DFT results

formula	space group	case	theory	remark	donor level (0/+1) above E_v [eV]	donor level (0/+1) below E_c [eV]
lithium magnesium ruthenium hydride (LiMg2RuH7)	P63/mmc, No. 194	magnesium self-interstitial	r2SCAN with HSE06 band edges	further charges may be stable	3.66	0.88